First-principles data

Q: What does r2SCAN + spin-orbit coupling give for Rb2GeBr2Cl4 (I4/mmm, #139)?
A: The valence spin splitting is 0.00 meV, the valence spin splitting coefficient α is 0.00 eV Å, the conduction spin splitting is 0.00 meV and the conduction spin splitting coefficient α is 0.00 eV Å.